Calculated properties

At the r2SCAN+D3(BJ) level, GaInSe2 (space group Cm, no. 8) shows a unit-cell volume of 204.4 Å³, a number of formula units Z of 2 and a volume per atom of 25.55 Å³.
According to DFT (r2SCAN), ZnAu3CuK (space group P-6m2, no. 187) has a unit cell volume (Z = 1) of 118.7 Å³.
According to DFT (r2SCAN), SiP2N4S (space group P-1, no. 2) has a unit cell volume (Z = 4) of 449.9 Å³.
According to SOGGA, Al2Te3 (aluminum telluride) (space group Imm2, no. 44) has a unit cell volume (Z = 2) of 306.4 Å³.
At the DFT-PBEsol level, WFe2Ni (space group P4/mmm) shows a volume of the unit cell (4 atoms) of 45.77 Å³.
At the DFT (r2SCAN) level, AlCuPtTi (space group F-43m, no. 216) shows a cell volume of 228.5 Å³, a number of atoms in the cell of 16 and a volume per atom of 14.28 Å³.
At the DFT (r2SCAN) level, Ga2Se3 (space group R-3) shows a volume of the unit cell (hexagonal axes) of 663.6 Å³, a number of atoms in the cell of 30 and a volume per atom of 22.12 Å³.
At the DFT (r2SCAN) level, Pt10Sr2H (space group Cmm2, no. 35) shows a conventional cell volume of 457.1 Å³ and a number of atoms in the cell of 26.
At the DFT-PBEsol level, Pd2VTa (space group P4mm, no. 99) shows a volume of the conventional unit cell of 59.96 Å³ and a number of atoms in the cell of 4.
At the r2SCAN+rVV10 level, Ni6Sm3Sb5 (space group P-6, no. 174) shows a volume of the unit cell (56 atoms) of 1105 Å³.
At the DFT (r2SCAN) level, ε-tricopper antimonide shows a unit cell volume (8 atoms) of 116.6 Å³.
According to AM05, γ′-tetracobalt nitride has a unit cell volume of 49.16 Å³, a number of atoms in the cell of 5 and a volume per atom of 9.832 Å³.
According to DFT-PBEsol, Ga3CuIn2O6 (space group C2/m, no. 12) has a unit-cell volume of 291.4 Å³ and a number of atoms in the cell of 24.
At the r2SCAN+D3(BJ)+SOC level, Sn2YMg (space group I4/mmm, no. 139) shows a cell volume V of 192.3 Å³ and a number of formula units Z of 2.
At the DFT-PBEsol level, MoHfN2 (space group P-6m2, no. 187) shows a cell volume V of 42.28 Å³ and a number of formula units Z of 1.
At the hybrid DFT (HSE06) level, Li2HfO3 (space group C2/c) shows a unit cell volume of 240.0 Å³, a number of formula units Z of 4 and a volume per atom of 10.00 Å³.
According to DFT (r2SCAN), CdNa2SiS4 (space group I-4, no. 82) has a unit cell volume (Z = 2) of 385.6 Å³.
At the DFT-PBEsol level, SnPbCs2Br2Cl4 (space group I4/mmm, no. 139) shows a unit cell volume (Z = 2) of 718.8 Å³.
According to DFT (r2SCAN), MoWN4 (space group P-6m2, no. 187) has a unit cell volume of 56.88 Å³ and a number of formula units Z of 1.
According to DFT (r2SCAN), Tl2Si2O5 (space group Pbcn, no. 60) has a cell volume V of 606.2 Å³, a number of formula units Z of 4 and a volume per atom of 16.84 Å³.
At the DFT (r2SCAN) level, FeMn2Si (space group F-43m, no. 216) shows a volume of the conventional unit cell of 180.6 Å³, a number of formula units Z of 4 and a volume per atom of 11.29 Å³.
At the r2SCAN+U+rVV10 level, CoCO3 (cobalt carbonate) (space group R-3c, no. 167) shows a unit cell volume (hexagonal axes, Z = 6) of 277.5 Å³.
According to r2SCAN+rVV10, Li2YS2 (space group P-3m1) has a conventional cell volume (5 atoms) of 87.15 Å³.
At the DFT (r2SCAN) level, Au2AsSe (space group R-3m) shows a unit-cell volume (hexagonal axes) of 238.0 Å³ and a number of formula units Z of 3.